* K$_2$C$_2$O$_4$·H$_2$O (space group C2/c): r2SCAN meta-GGA hole Frohlich coupling 14.7, mean longitudinal polar phonon 39 meV
* CuCoSnS4 (space group Imma): r2SCAN meta-GGA hole Frohlich coupling 0.499, hole polaron binding 13 meV, hole polaron mass 1.9 m_e, mean longitudinal polar phonon 25 meV
* Zn$_3$Cs$_2$S$_4$ (space group Ibam): r²SCAN+rVV10 and r²SCAN hole Frohlich coupling 2.90, hole polaron binding 86 meV, hole polaron mass 2.5 m_e, mean longitudinal polar phonon 28 meV
* InTe (space group R3m): r²SCAN+rVV10 and r²SCAN hole Frohlich coupling 0.361, hole polaron binding 7.4 meV, hole polaron mass 0.21 m_e, mean longitudinal polar phonon 20 meV
* KLaFe(CN)6 (space group P-31c): r2SCAN meta-GGA hole Frohlich coupling 9.21, mean longitudinal polar phonon 35 meV
* alumotantite (aluminum tantalate): r2SCAN meta-GGA hole Frohlich coupling 3.49, hole polaron binding 316 meV, mean longitudinal polar phonon 86 meV
* BaMo2TeO9 (space group P21): r2SCAN meta-GGA hole Frohlich coupling 7.58, mean longitudinal polar phonon 47 meV
* SnSbF$_5$ (space group Cc): r2SCAN meta-GGA hole Frohlich coupling 7.74, mean longitudinal polar phonon 44 meV
* BeSiP$_2$ (space group I$\bar{4}$2d): r2SCAN meta-GGA hole Frohlich coupling 0.145, hole polaron binding 9.6 meV, mean longitudinal polar phonon 66 meV